DFT results

Crystal  Symmetry  Theory  Result
Fe5RhTa6  Immm  r2SCAN meta-GGA  E_above_hull 73 meV/atom; cohesive energy (E_coh) 6.48 eV per atom; density of states at the Fermi level 0.65 per eV per atom; band-structure Sommerfeld coefficient γ_band 18.4 mJ/(mol K²); density ρ 13.83 g cm⁻³; energy of formation including the spin-orbit interaction -0.118 eV per atom
La2PdPt3Al4  P-4m2  r2SCAN meta-GGA  E_above_hull 0.0 meV/atom; cohesive energy (E_coh) 5.48 eV per atom; density of states at the Fermi level 0.72 per eV per atom; band-structure Sommerfeld coefficient γ_band 16.9 mJ/(mol K²); density ρ 9.16 g cm⁻³; energy of formation including the spin-orbit interaction -1.138 eV per atom
Co2La5Ni  I4/mcm  r2SCAN meta-GGA  E_above_hull 117 meV/atom; cohesive energy (E_coh) 4.22 eV per atom; density of states at the Fermi level 0.78 per eV per atom; band-structure Sommerfeld coefficient γ_band 14.72 mJ/(mol K²); density ρ 7.01 g cm⁻³
CaZn5Ga2  Immm  r2SCAN meta-GGA  E_above_hull 57 meV/atom; cohesive energy (E_coh) 2.13 eV per atom; density of states at the Fermi level 0.22 per eV per atom; band-structure Sommerfeld coefficient γ_band 4.08 mJ/(mol K²); density ρ 6.05 g cm⁻³
Mg2NiPd9  P4/mmm  r2SCAN meta-GGA  E_above_hull 31 meV/atom; cohesive energy (E_coh) 4.05 eV per atom; density of states at the Fermi level 0.97 per eV per atom; band-structure Sommerfeld coefficient γ_band 27.4 mJ/(mol K²); density ρ 9.97 g cm⁻³
AgF5Pd  Immm  r2SCAN meta-GGA  E_above_hull 22 meV/atom; cohesive energy (E_coh) 3.04 eV per atom; density of states at the Fermi level 0.25 per eV per atom; band-structure Sommerfeld coefficient γ_band 4.13 mJ/(mol K²); density ρ 4.87 g cm⁻³
GeScSr  P4/nmm  r2SCAN meta-GGA  E_above_hull 36 meV/atom; cohesive energy (E_coh) 3.95 eV per atom; density of states at the Fermi level 0.12 per eV per atom; band-structure Sommerfeld coefficient γ_band 0.87 mJ/(mol K²); density ρ 4.13 g cm⁻³
Pt3Sb  I4/mmm  r2SCAN meta-GGA  E_above_hull 79 meV/atom; cohesive energy (E_coh) 5.08 eV per atom; density of states at the Fermi level 0.13 per eV per atom; band-structure Sommerfeld coefficient γ_band 1.28 mJ/(mol K²); density ρ 17.46 g cm⁻³; energy of formation including the spin-orbit interaction -0.133 eV per atom
CuTe8V4  F-43m  r2SCAN+rVV10  E_above_hull 49 meV/atom; cohesive energy (E_coh) 3.83 eV per atom; density of states at the Fermi level 0.28 per eV per atom; band-structure Sommerfeld coefficient γ_band 8.5 mJ/(mol K²); density ρ 6.59 g cm⁻³; energy of formation including the spin-orbit interaction -0.452 eV per atom
AgAu5In  C2/c  r2SCAN meta-GGA  E_above_hull 60 meV/atom; cohesive energy (E_coh) 3.25 eV per atom; density of states at the Fermi level 0.31 per eV per atom; band-structure Sommerfeld coefficient γ_band 5.18 mJ/(mol K²); density ρ 14.86 g cm⁻³; energy of formation including the spin-orbit interaction -0.053 eV per atom
AuCoPd6  P4/mmm  r2SCAN meta-GGA  E_above_hull 15 meV/atom; cohesive energy (E_coh) 4.12 eV per atom; density of states at the Fermi level 0.99 per eV per atom; band-structure Sommerfeld coefficient γ_band 18.72 mJ/(mol K²); density ρ 12.44 g cm⁻³; energy of formation including the spin-orbit interaction -0.031 eV per atom
AlBa2PdZn6  R-3m  r2SCAN meta-GGA  E_above_hull 75 meV/atom; cohesive energy (E_coh) 2.37 eV per atom; density of states at the Fermi level 0.48 per eV per atom; band-structure Sommerfeld coefficient γ_band 11.4 mJ/(mol K²); density ρ 5.91 g cm⁻³
Cu2BCl6  Ibam  r2SCAN+U+rVV10  E_above_hull 80 meV/atom; density of states at the Fermi level 0.12 per eV per atom; band-structure Sommerfeld coefficient γ_band 2.43 mJ/(mol K²); density ρ 2.78 g cm⁻³
AlEu2Pt4Si3  P-4m2  r2SCAN meta-GGA  E_above_hull 5 meV/atom; cohesive energy (E_coh) 5.56 eV per atom; density of states at the Fermi level 0.76 per eV per atom; band-structure Sommerfeld coefficient γ_band 18.0 mJ/(mol K²); density ρ 11.01 g cm⁻³; energy of formation including the spin-orbit interaction -1.088 eV per atom
In5IrY3  P-62m  r2SCAN meta-GGA  E_above_hull 0.0 meV/atom; cohesive energy (E_coh) 4.20 eV per atom; density of states at the Fermi level 0.33 per eV per atom; band-structure Sommerfeld coefficient γ_band 7.02 mJ/(mol K²); density ρ 7.93 g cm⁻³; energy of formation including the spin-orbit interaction -0.707 eV per atom
ScNi3Al2  P6/mmm  r2SCAN meta-GGA  E_above_hull 76 meV/atom; cohesive energy (E_coh) 4.76 eV per atom; density of states at the Fermi level 0.45 per eV per atom; band-structure Sommerfeld coefficient γ_band 6.30 mJ/(mol K²); density ρ 5.51 g cm⁻³